Task: estimate the r2SCAN+rVV10 result for MgZnTe$_2$ (I$\bar{4}$2d, No. 122).
Answer: size of the Zn NMR quadrupolar coupling C$_Q$ 0.721 MHz, max. NQR freq. (Zn) 0.216 MHz, main component V$_{zz}$ of the EFG tensor at Te -10.8 ×10²¹ V/m² and EFG asymmetry (Te) 0.95

Task: estimate the r2SCAN meta-GGA result for Zn5GaAl2 (Immm).
Answer: size of the Al NMR quadrupolar coupling C$_Q$ 2.63 MHz and max. NQR freq. (Al) 0.720 MHz

Task: estimate the r2SCAN meta-GGA result for Sr2MgCu4Si3 (P-4m2).
Answer: size of the Mg NMR quadrupolar coupling C$_Q$ 6.58 MHz and max. NQR freq. (Mg) 1.97 MHz

Task: estimate the r2SCAN+U result for CuMgGe2O6 (C2/c).
Answer: size of the Mg NMR quadrupolar coupling C$_Q$ 13.3 MHz, max. NQR freq. (Mg) 3.99 MHz, main component V$_{zz}$ of the EFG tensor at Ge -10.0 ×10²¹ V/m², EFG asymmetry (Ge) 0.53, size of the Ge NMR quadrupolar coupling C$_Q$ 47.5 MHz and max. NQR freq. (Ge) 7.73 MHz

Q: What does r2SCAN meta-GGA give for CsNaMoO$_4$·2H$_2$O (P2$_1$2$_1$2$_1$, No. 19)?
A: The size of the Na NMR quadrupolar coupling C$_Q$ is 1.51 MHz, the max. NQR freq. (Na) is 0.872 MHz, the main component V$_{zz}$ of the EFG tensor at Mo is 1.51 ×10²¹ V/m², the EFG asymmetry (Mo) is 0.93, the size of the Mo NMR quadrupolar coupling C$_Q$ is 0.802 MHz and the max. NQR freq. (Mo) is 0.214 MHz.

Q: What does r2SCAN meta-GGA give for HoTi$_2$Ga$_4$ (I4/mmm, No. 139)?
A: The size of the Ga NMR quadrupolar coupling C$_Q$ is 27.1 MHz and the max. NQR freq. (Ga) is 13.9 MHz.

Task: estimate the r2SCAN+rVV10 result for Sr$_2$BiGaTe$_5$ (Cmc2$_1$, No. 36).
Answer: size of the Ga NMR quadrupolar coupling C$_Q$ 13.5 MHz and max. NQR freq. (Ga) 6.91 MHz

Task: estimate the r2SCAN meta-GGA result for AuInAs2 (P2/m).
Answer: size of the As NMR quadrupolar coupling C$_Q$ 51.2 MHz and max. NQR freq. (As) 25.7 MHz

Task: estimate the r2SCAN+rVV10 result for RbPbMgCl$_6$ (P$\bar{3}$1c, No. 163).
Answer: size of the Cl NMR quadrupolar coupling C$_Q$ 19.7 MHz and max. NQR freq. (Cl) 10.7 MHz

Q: What does r2SCAN meta-GGA give for Ba$_2$MgZn$_4$Si$_3$ (P$\bar{4}$m2, No. 115)?
A: The size of the Mg NMR quadrupolar coupling C$_Q$ is 7.82 MHz and the max. NQR freq. (Mg) is 2.35 MHz.

Task: estimate the r2SCAN meta-GGA result for Rb2Ni3S4 (P63/mmc).
Answer: size of the Ni NMR quadrupolar coupling C$_Q$ 45.2 MHz and max. NQR freq. (Ni) 23.5 MHz

Task: estimate the r2SCAN meta-GGA result for Cu$_2$ZrSb$_2$O$_4$Se$_2$ (I4/mmm, No. 139).
Answer: size of the Zr NMR quadrupolar coupling C$_Q$ 3.97 MHz, max. NQR freq. (Zr) 1.19 MHz, main component V$_{zz}$ of the EFG tensor at Sb -7.49 ×10²¹ V/m², EFG asymmetry (Sb) 0.00, size of the Sb NMR quadrupolar coupling C$_Q$ 98.3 MHz and max. NQR freq. (Sb) 29.5 MHz

Task: estimate the r2SCAN meta-GGA result for Hf$_2$TaAg (P4/mmm, No. 123).
Answer: size of the Ta NMR quadrupolar coupling C$_Q$ 956 MHz, max. NQR freq. (Ta) 205 MHz, main component V$_{zz}$ of the EFG tensor at Ag -5.28 ×10²¹ V/m² and EFG asymmetry (Ag) 0.00

Q: What does r2SCAN+rVV10 give for BaAl$_2$Br$_8$ (P2/c, No. 13)?
A: The size of the Al NMR quadrupolar coupling C$_Q$ is 0.913 MHz and the max. NQR freq. (Al) is 0.261 MHz.

Task: estimate the r2SCAN meta-GGA result for CrNi$_6$In (P4/mmm, No. 123).
Answer: size of the In NMR quadrupolar coupling C$_Q$ 20.9 MHz and max. NQR freq. (In) 3.48 MHz

Q: What does r2SCAN meta-GGA give for BaMg$_2$GaSi (I4mm, No. 107)?
A: The size of the Mg NMR quadrupolar coupling C$_Q$ is 3.31 MHz, the max. NQR freq. (Mg) is 0.943 MHz, the main component V$_{zz}$ of the EFG tensor at Ga is -0.39 ×10²¹ V/m², the EFG asymmetry (Ga) is 0.00, the size of the Ga NMR quadrupolar coupling C$_Q$ is 1.63 MHz and the max. NQR freq. (Ga) is 0.815 MHz.

Q: What does r2SCAN+U+rVV10 give for RbCuBr$_2$F (P2$_1$/m, No. 11)?
A: The size of the Cu NMR quadrupolar coupling C$_Q$ is 67.4 MHz, the max. NQR freq. (Cu) is 35.1 MHz, the main component V$_{zz}$ of the EFG tensor at F is 11.4 ×10²¹ V/m² and the EFG asymmetry (F) is 0.18.

Q: What does r2SCAN meta-GGA give for CaNiSi (C2/m, No. 12)?
A: The size of the Ni NMR quadrupolar coupling C$_Q$ is 9.75 MHz, the max. NQR freq. (Ni) is 4.89 MHz, the main component V$_{zz}$ of the EFG tensor at Si is 3.70 ×10²¹ V/m² and the EFG asymmetry (Si) is 0.69.

Task: estimate the r2SCAN+U result for Na3NiIn2O6 (C2/m).
Answer: size of the In NMR quadrupolar coupling C$_Q$ 115 MHz and max. NQR freq. (In) 18.1 MHz

Task: estimate the r2SCAN meta-GGA result for Sc3PdZn2 (P-3m1).
Answer: size of the Zn NMR quadrupolar coupling C$_Q$ 0.279 MHz and max. NQR freq. (Zn) 0.084 MHz

Q: What does r2SCAN meta-GGA give for KIrBeH$_6$ (P312, No. 149)?
A: The size of the Be NMR quadrupolar coupling C$_Q$ is 0.814 MHz, the max. NQR freq. (Be) is 0.407 MHz, the main component V$_{zz}$ of the EFG tensor at H is 1.24 ×10²¹ V/m², the EFG asymmetry (H) is 0.41, the size of the H NMR quadrupolar coupling C$_Q$ is 0.085 MHz and the max. NQR freq. (H) is 0.073 MHz.

Q: What does r2SCAN meta-GGA give for LaScZn$_2$ (P4/mmm, No. 123)?
A: The size of the Sc NMR quadrupolar coupling C$_Q$ is 11.6 MHz, the max. NQR freq. (Sc) is 2.48 MHz, the main component V$_{zz}$ of the EFG tensor at Zn is -1.68 ×10²¹ V/m², the EFG asymmetry (Zn) is 0.00, the size of the Zn NMR quadrupolar coupling C$_Q$ is 4.95 MHz and the max. NQR freq. (Zn) is 1.49 MHz.

Task: estimate the r2SCAN+rVV10 result for GeAs$_2$Se$_4$ (R$\bar{3}$m, No. 166).
Answer: size of the As NMR quadrupolar coupling C$_Q$ 6.79 MHz and max. NQR freq. (As) 3.39 MHz

Task: estimate the r2SCAN meta-GGA result for TiNbP$_2$ (P$\bar{3}$m1, No. 164).
Answer: size of the Nb NMR quadrupolar coupling C$_Q$ 66.0 MHz, max. NQR freq. (Nb) 11.0 MHz and main component V$_{zz}$ of the EFG tensor at P 0.01 ×10²¹ V/m²

Q: What does r2SCAN meta-GGA give for Y5GeAs4 (I4/m)?
A: The size of the As NMR quadrupolar coupling C$_Q$ is 4.21 MHz and the max. NQR freq. (As) is 2.36 MHz.

Task: estimate the r2SCAN meta-GGA result for CoZr3S6 (R-3).
Answer: size of the S NMR quadrupolar coupling C$_Q$ 5.05 MHz and max. NQR freq. (S) 2.62 MHz

Task: estimate the r2SCAN meta-GGA result for Hf$_2$Ni (I4/mcm, No. 140).
Answer: size of the Ni NMR quadrupolar coupling C$_Q$ 4.54 MHz and max. NQR freq. (Ni) 2.27 MHz

Q: What does r2SCAN meta-GGA give for BaCa (P4/nmm, No. 129)?
A: The size of the Ca NMR quadrupolar coupling C$_Q$ is 0.784 MHz and the max. NQR freq. (Ca) is 0.168 MHz.

Q: What does r2SCAN meta-GGA give for ZnAs (Imm2)?
A: The size of the As NMR quadrupolar coupling C$_Q$ is 190 MHz and the max. NQR freq. (As) is 95.3 MHz.

Q: What does r2SCAN meta-GGA give for ThCuPO (P4/nmm)?
A: The size of the O NMR quadrupolar coupling C$_Q$ is 0.583 MHz and the max. NQR freq. (O) is 0.175 MHz.

Task: estimate the r2SCAN+U result for ZnCoTi(PO$_4$)$_3$ (R3c, No. 161).
Answer: size of the Co NMR quadrupolar coupling C$_Q$ 214 MHz, max. NQR freq. (Co) 45.9 MHz, main component V$_{zz}$ of the EFG tensor at Ti 0.34 ×10²¹ V/m², EFG asymmetry (Ti) 0.00, size of the Ti NMR quadrupolar coupling C$_Q$ 2.03 MHz and max. NQR freq. (Ti) 0.435 MHz

Q: What does r2SCAN meta-GGA give for ZrTaAl$_2$ (Pnma, No. 62)?
A: The size of the Ta NMR quadrupolar coupling C$_Q$ is 796 MHz and the max. NQR freq. (Ta) is 171 MHz.